First-principles data

When NiMn3Nb2 (space group P6_3/mmc) is calculated with DFT (r2SCAN) (remark: metallic, and in good metals electrons carry most of the heat), the bulk over shear modulus is 1.43, the longitudinal sound speed is 5.70 km/s, the transverse sound speed is 3.43 km/s, the mean sound speed is 3.79 km/s, the Debye temperature is 466 K and the minimum lattice thermal conductivity is 1.2 W/(m K).
We ran DFT (r2SCAN) on CrRu2Sb (space group Fm-3m) (remark: metallic, and in good metals electrons carry most of the heat) and found that its bulk over shear modulus is 2.19, its longitudinal sound speed is 5.76 km/s, its transverse sound speed is 3.07 km/s, its mean sound speed is 3.43 km/s, its Debye temperature is 415 K and its minimum lattice thermal conductivity is 1.1 W/(m K).
When Sc10Sn3Te3 (space group P-62m) is calculated with DFT (r2SCAN) (remark: metallic, and in good metals electrons carry most of the heat), the bulk over shear modulus is 1.67, the longitudinal sound speed is 4.99 km/s, the transverse sound speed is 2.88 km/s, the mean sound speed is 3.20 km/s, the Debye temperature is 334 K and the minimum lattice thermal conductivity is 0.74 W/(m K).
We ran DFT (r2SCAN) on MnNiP (space group Pnma) (remark: metallic, and in good metals electrons carry most of the heat) and found that its bulk over shear modulus is 1.81, its longitudinal sound speed is 5.96 km/s, its transverse sound speed is 3.36 km/s, its mean sound speed is 3.74 km/s, its Debye temperature is 488 K and its minimum lattice thermal conductivity is 1.4 W/(m K).
When Sr4TeSe3 (space group P2/c) is calculated with r2SCAN+rVV10, the bulk over shear modulus is 1.53, the longitudinal sound speed is 4.20 km/s, the transverse sound speed is 2.48 km/s, the mean sound speed is 2.75 km/s, the Debye temperature is 258 K and the minimum lattice thermal conductivity is 0.51 W/(m K).
We ran DFT (r2SCAN) on CuRu3Hf4 (space group Pmmm) (remark: metallic, and in good metals electrons carry most of the heat) and found that its bulk over shear modulus is 2.50, its longitudinal sound speed is 4.65 km/s, its transverse sound speed is 2.38 km/s, its mean sound speed is 2.66 km/s, its Debye temperature is 309 K and its minimum lattice thermal conductivity is 0.80 W/(m K).
When Pt2NiSc3 (space group P-3m1) is calculated with DFT (r2SCAN) (remark: metallic, and in good metals electrons carry most of the heat), the bulk over shear modulus is 3.15, the longitudinal sound speed is 4.56 km/s, the transverse sound speed is 2.16 km/s, the mean sound speed is 2.43 km/s, the Debye temperature is 281 K and the minimum lattice thermal conductivity is 0.74 W/(m K).
We ran DFT (r2SCAN) on SnInY2 (space group P2_1/m) (remark: metallic, and in good metals electrons carry most of the heat) and found that its bulk over shear modulus is 1.65, its longitudinal sound speed is 4.43 km/s, its transverse sound speed is 2.56 km/s, its mean sound speed is 2.84 km/s, its Debye temperature is 279 K and its minimum lattice thermal conductivity is 0.58 W/(m K).
We ran DFT (r2SCAN) on InGe2TaO8 (space group I-4m2) and found that its bulk over shear modulus is 2.52, its longitudinal sound speed is 7.01 km/s, its transverse sound speed is 3.57 km/s, its mean sound speed is 4.00 km/s, its Debye temperature is 529 K and its minimum lattice thermal conductivity is 1.6 W/(m K).
We ran DFT (r2SCAN) on Bi3Au8Sr (space group R3m) (remark: metallic, and in good metals electrons carry most of the heat) and found that its bulk over shear modulus is 4.19, its longitudinal sound speed is 2.93 km/s, its transverse sound speed is 1.25 km/s, its mean sound speed is 1.41 km/s, its Debye temperature is 150 K and its minimum lattice thermal conductivity is 0.39 W/(m K).
We ran DFT (r2SCAN) on Al2CoLa (space group Cmcm) (remark: metallic, and in good metals electrons carry most of the heat) and found that its bulk over shear modulus is 1.67, its longitudinal sound speed is 4.91 km/s, its transverse sound speed is 2.83 km/s, its mean sound speed is 3.15 km/s, its Debye temperature is 351 K and its minimum lattice thermal conductivity is 0.83 W/(m K).
When manganese(II) tantalate (space group Pbcn) is calculated with r2SCAN+U, the bulk over shear modulus is 2.18, the longitudinal sound speed is 5.56 km/s, the transverse sound speed is 2.96 km/s, the mean sound speed is 3.31 km/s, the Debye temperature is 432 K and the minimum lattice thermal conductivity is 1.2 W/(m K).
When Al4Fe3 (space group C2/m) is calculated with DFT (r2SCAN) (remark: metallic, and in good metals electrons carry most of the heat), the bulk over shear modulus is 1.47, the longitudinal sound speed is 7.20 km/s, the transverse sound speed is 4.30 km/s, the mean sound speed is 4.76 km/s, the Debye temperature is 596 K and the minimum lattice thermal conductivity is 1.6 W/(m K).
When Pt2MgSi (space group Cmcm) is calculated with DFT (r2SCAN) (remark: metallic, and in good metals electrons carry most of the heat), the bulk over shear modulus is 2.64, the longitudinal sound speed is 4.45 km/s, the transverse sound speed is 2.23 km/s, the mean sound speed is 2.51 km/s, the Debye temperature is 300 K and the minimum lattice thermal conductivity is 0.80 W/(m K).
We ran DFT (r2SCAN) on Bi2RuZr6 (space group P-62m) (remark: metallic, and in good metals electrons carry most of the heat) and found that its bulk over shear modulus is 2.05, its longitudinal sound speed is 4.62 km/s, its transverse sound speed is 2.51 km/s, its mean sound speed is 2.80 km/s, its Debye temperature is 295 K and its minimum lattice thermal conductivity is 0.67 W/(m K).
When Ru3VTa4 (space group Pmmm) is calculated with DFT (r2SCAN) (remark: metallic, and in good metals electrons carry most of the heat), the bulk over shear modulus is 2.57, the longitudinal sound speed is 5.22 km/s, the transverse sound speed is 2.65 km/s, the mean sound speed is 2.97 km/s, the Debye temperature is 353 K and the minimum lattice thermal conductivity is 0.94 W/(m K).
We ran DFT (r2SCAN) on MoNiAs2 (space group P63/mmc) (remark: metallic, and in good metals electrons carry most of the heat) and found that its bulk over shear modulus is 1.85, its longitudinal sound speed is 5.90 km/s, its transverse sound speed is 3.31 km/s, its mean sound speed is 3.68 km/s, its Debye temperature is 443 K and its minimum lattice thermal conductivity is 1.1 W/(m K).
We ran DFT (r2SCAN) on AlSc6Sb2 (space group P-62m) (remark: metallic, and in good metals electrons carry most of the heat) and found that its bulk over shear modulus is 1.76, its longitudinal sound speed is 5.50 km/s, its transverse sound speed is 3.13 km/s, its mean sound speed is 3.47 km/s, its Debye temperature is 362 K and its minimum lattice thermal conductivity is 0.80 W/(m K).
When HfZr2Ni4As4 (space group Pm) is calculated with DFT (r2SCAN) (remark: metallic, and in good metals electrons carry most of the heat), the bulk over shear modulus is 2.14, the longitudinal sound speed is 5.30 km/s, the transverse sound speed is 2.84 km/s, the mean sound speed is 3.18 km/s, the Debye temperature is 375 K and the minimum lattice thermal conductivity is 0.96 W/(m K).
When In3SnBi (space group P21/m) is calculated with r2SCAN+rVV10 (remark: metallic, and in good metals electrons carry most of the heat), the bulk over shear modulus is 2.29, the longitudinal sound speed is 3.10 km/s, the transverse sound speed is 1.63 km/s, the mean sound speed is 1.82 km/s, the Debye temperature is 180 K and the minimum lattice thermal conductivity is 0.39 W/(m K).
We ran r2SCAN+U on Sn2Ni2SrO7 (space group I4/mmm) and found that its bulk over shear modulus is 1.92, its longitudinal sound speed is 6.64 km/s, its transverse sound speed is 3.68 km/s, its mean sound speed is 4.10 km/s, its Debye temperature is 535 K and its minimum lattice thermal conductivity is 1.5 W/(m K).
We ran DFT (r2SCAN) on Ga4La9 (space group I4/m) (remark: metallic, and in good metals electrons carry most of the heat) and found that its bulk over shear modulus is 2.60, its longitudinal sound speed is 3.09 km/s, its transverse sound speed is 1.56 km/s, its mean sound speed is 1.75 km/s, its Debye temperature is 166 K and its minimum lattice thermal conductivity is 0.35 W/(m K).
When In2SiTe6 (space group C2/c) is calculated with r2SCAN+rVV10, the bulk over shear modulus is 1.56, the longitudinal sound speed is 2.46 km/s, the transverse sound speed is 1.44 km/s, the mean sound speed is 1.60 km/s, the Debye temperature is 142 K and the minimum lattice thermal conductivity is 0.27 W/(m K).
We ran DFT (r2SCAN) on Ga3Sr5 (space group I4/mcm) (remark: metallic, and in good metals electrons carry most of the heat) and found that its bulk over shear modulus is 2.00, its longitudinal sound speed is 3.35 km/s, its transverse sound speed is 1.83 km/s, its mean sound speed is 2.04 km/s, its Debye temperature is 185 K and its minimum lattice thermal conductivity is 0.36 W/(m K).